DFT results

compound; space group; system; theory; remark; result
Cu4Au3; Immm; -; r²SCAN; -; "elastic stiffness constant C44 68.2 GPa; elastic stiffness constant C55 37.8 GPa; elastic stiffness constant C66 66.4 GPa"
Hg2 S1 Se2 Zn1; Cmc2₁; -; Stillinger-Weber (force field); -; lowest zone-center optical phonon frequency (negative if imaginary) 54.62 cm⁻¹
Ag5 Sn1; R32; +3.6% biaxial strain parallel to (101̄0); MVS; -; theoretical bandgap 0.00 eV
Tb₃Fe₅O₁₂ garnet; -; -; GGA-PBEsol; 4f moments left out; m_spin(Fe) 3.43 μB
Ca2NiMnO6; P312; at 300 K; r2SCAN+U; -; "cubic anharmonicity of the forces at classical thermal amplitudes as a percentage of the harmonic term 14; percentage contribution of four-phonon processes to the scattering of heat-carrying phonons 6; wave-like tunneling share of κL in percent 2"
ThCr2Si2-type BaCo₂As₂; -; -; r²SCAN; -; "G-modulus 42.7 GPa; Young's modulus 107 GPa; Poisson coefficient 0.25; crystal density 6.81 g/cm^3; inverse volume compressibility 70.7 GPa; universal anisotropy index A^U 0.55"
Al1 Cs2 In1 Se4; C2; -; r2SCAN+rVV10 shifted to the HSE06 gap; -; "absorption threshold for vertical transitions at α = 1 μm⁻¹ 3.56 eV; theoretical blueshift of the absorption onset from the bandgap 0.27 eV; absorption threshold for vertical transitions at α = 10 μm⁻¹ 3.98 eV; direct contribution to the absorption coefficient at 589 nm 0.00 per μm; ideal solar cell efficiency η (thickness L = 0.5 μm, direct absorption) 1.0 %"
Ba1 Bi3 Ga1; Pmn2₁; -; r2SCAN+rVV10; -; "imaginary part of the interband dielectric function at 3 eV 15; imaginary part of the interband dielectric function at 5 eV 5.8"
C1 Er2 F2; P3̄m1; -; r2SCAN shifted to the HSE06 gap; 4f levels left out; "theoretical blueshift of the absorption onset from the bandgap 0.22 eV; absorption threshold for vertical transitions at α = 10 μm⁻¹ 2.33 eV; direct contribution to the absorption coefficient at 589 nm 0.00 per μm; ideal solar cell efficiency η (thickness L = 0.5 μm, direct absorption) 16.3 %"
Ag1 Ga1 Ge1 Se4; I4̄; uniaxial ε_[100] = +2.4%, ε⊥ = 0; GGA-PBEsol; doubtful; "ε∞ (isotropic average) 9.498; direction-averaged n(0) 3.082"
ZrNbBi; I4/mmm; -; r²SCAN; -; "average Zr Bader charge 1.18 e; average Nb Bader charge 0.21 e; average Bi Bader charge -1.39 e"
Bi3 Sc4 Se1; P4/mmm; -; r2SCAN+rVV10; -; "crystal density 7.29 g/cm^3; ΔE vs. competing phases 50 meV/atom; cohesive energy 4.46 eV per atom; D(EF) 0.35 per eV per atom"